First-principles data

chalcopyrite SnBeAs₂ by G₀W₀@r2SCAN, with spin-orbit coupling where it matters, averaged at 300 K, over all directions → mean electron mass by G0W0 0.317 mₑ
Ga₂In₂ZnAs₄Te [No. 1], start: r²SCAN, carriers: electrons by G₀W₀@r2SCAN, with spin-orbit coupling where it matters, averaged at 300 K, over all directions → mean electron mass by G0W0 0.06 mₑ